Simulation summary

r2SCAN+rVV10 run on FrPdPo (C2/m) finished: wavelength at the reflectance minimum = 620 nm, reflectivity at the dip wavelength = 18 %
r2SCAN run on MoCr4Ru (F-43m) finished: wavelength at the reflectance minimum = 430 nm, reflectivity at the dip wavelength = 57 %
r2SCAN run on Sc6PtSn2 (P-62m) finished: wavelength at the reflectance minimum = 440 nm, reflectivity at the dip wavelength = 39 %
r2SCAN run on Zn6Sb (P4/mmm) finished: wavelength at the reflectance minimum = 460 nm, reflectivity at the dip wavelength = 65 %
r2SCAN run on AgPdSnSe4 (Imma) finished: wavelength at the reflectance minimum = 400 nm, reflectivity at the dip wavelength = 28 %
r2SCAN+rVV10 run on CaCo (R-3m) finished: wavelength at the reflectance minimum = 390 nm, reflectivity at the dip wavelength = 40 %
r2SCAN run on Fe3Rh (Fm-3m) finished: wavelength at the reflectance minimum = 410 nm, reflectivity at the dip wavelength = 50 %
r2SCAN run on Sr2Pd4Ge3Bi (P-4m2) finished: wavelength at the reflectance minimum = 410 nm, reflectivity at the dip wavelength = 28 %